InAl2PSb2 (P3m1), neutral Al-on-P antisite, 54-atom cell, from the pure elements / PET-OMat-S (machine-learned potential) / E_f 1.84 eV
ordered Hf1.5Ti1.5Ir (R32) / r2SCAN+rVV10 / mean atomic volume 17.2 Å3/atom
bismoclite (bismuthyl chloride), C_O / HSE (remark: further charges may be stable) / (+4/+3) level relative to the valence band maximum 1.57 eV / (+4/+3) level's depth below the conduction band minimum 2.01 eV / (+3/+2) level relative to the valence band maximum 1.90 eV / (+3/+2) level's depth below the conduction band minimum 1.68 eV / (+2/−2) level relative to the valence band maximum 2.25 eV / (+2/−2) level's depth below the conduction band minimum 1.33 eV
TiAlN2(001) [P4/mmm] [rock salt (100)] on a Sr3BiN(110) [Pm-3m] substrate / r2SCAN+rVV10 (remark: this method failed a lab check: work of separation) / ideal work of separation (W_sep) 0.59 J/m^2
AsNiOSi (P4/nmm) / r²SCAN / unscreened Drude plasma frequency ħω_p 3.89 eV / minimum principal-axis bare plasma energy ħω_p,min 1.97 eV / lowest-energy plasmon 15.90 eV / solar absorptance of an opaque sample 49 % / VLT (10 nm film) 27 % / spectral width of the hyperbolic regime 0.17 eV
In2NpO8Sc (Cmmm) / r²SCAN / mean atomic volume 13.2 Å3/atom
AgGa2Sc3 (P-3m1) / r²SCAN / calculated energy gap 0.00 eV
Ca2SSe2Sn (Imm2), +1.5% (001) biaxial strain / DFT-LDA / mean atomic volume 24.9 Å3/atom
Ga2In2S3Se (Cm), +3% (100) biaxial strain / HSE06+D3(BJ) / lowest q = 0 optical phonon frequency ν_opt (minus sign if imaginary) 54.85 1/cm
SrCuCrS3 (Cmcm), at 600 K / r²SCAN / percentage ratio of third-order to harmonic forces under classical thermal sampling 29 / Γ_4ph as a percentage of Γ_total for heat-carrying phonons 18 / percentage of lattice thermal conductivity from wave-like tunnelling 12
O6Ra5Y (C2/m), (131)-oriented surface / r²SCAN / workfunction 2.62 eV
Re3S2SeTe3 (Cm), at 6 GPa / r2SCAN+D3(BJ) / mean atomic volume 19.7 Å3/atom
Ge2LaV2 (I4/mmm) / r²SCAN / colour parameter L* 76 / CIELAB a* -4 / CIELAB b* 6 / colour coordinate C* (CIELAB) 7
CCo3In (Pm-3m) / MACE-MPA-0 (machine-learned potential) / mean atomic volume 11.2 Å3/atom
Fe2Se3O12 (P21/c) / r²SCAN (remark: not the ground state) / E_form -0.92 eV per atom
BrCd2Cl5Li2 (P1) / r²SCAN / lowest q = 0 optical phonon frequency ν_opt (minus sign if imaginary) 63.90 1/cm